compound, space group, method, remark, result
AuSbAsCl, No. 160, PET-MAD-S 1.6 (machine-learned potential), -, unit cell volume (hexagonal axes) 307.5 Å³; number of formula units Z 3; volume per atom 25.63 Å³
intermetallic Zr2WMo3, No. 166, EAM (force field), -, unit cell volume (hexagonal axes) 328.4 Å³; number of formula units Z 3
gallium aluminum phosphide (GaAl2P3), No. 119, GFN1-xTB (tight binding), -, unit cell volume (12 atoms) 261.1 Å³
lead hafnium niobium oxide (Pb3HfNb2O9), No. 65, WC, -, unit cell volume (30 atoms) 406.4 Å³
intermetallic V2Pt3Zn, No. 123, rev-vdW-DF2, -, unit cell volume 85.05 Å³; number of formula units Z 1
barium strontium titanium oxide (BaSrTi2O6), No. 8, DFT-PBEsol, -, unit cell volume 246.4 Å³; number of atoms in the cell 20
Al2Ga2SbAs3, No. 25, DFT-PBEsol, -, unit cell volume 193.6 Å³; number of formula units Z 1
niobium ruthenium germanide (Nb5RuGe2), No. 115, r²SCAN+D3(BJ)-ATM, -, unit cell volume (8 atoms) 129.3 Å³
C24H27N3O8SZn, No. 1, r²SCAN+rVV10, -, unit cell volume (64 atoms) 583.0 Å³
lithium silver antimonide (Li2AgSb), No. 216, r²SCAN+rVV10, -, unit cell volume 285.8 Å³; number of atoms in the cell 16
aluminum niobium nitride (Al3Nb3N8), No. 174, SevenNet-l3i5 (machine-learned potential), -, unit cell volume (Z = 1) 201.1 Å³
InGa2NAsP, No. 8, MACE-MPA-0 (machine-learned potential), -, unit cell volume (Z = 2) 239.3 Å³
scandium nickel silicide (Sc2NiSi), No. 11, DFT-r2SCAN, -, unit cell volume 139.8 Å³; number of atoms in the cell 8
intermetallic Mn3Ru, No. 221, GAM, "doubtful: a missing or small moment may come from starting with too little spin, or none", unit cell volume 45.85 Å³; number of formula units Z 1
intermetallic MgNi2Zn, No. 139, DFT-r2SCAN, -, unit cell volume (8 atoms) 99.28 Å³
molybdenum aluminum oxide (MoAlO4), No. 65, MS0, -, unit cell volume (12 atoms) 118.7 Å³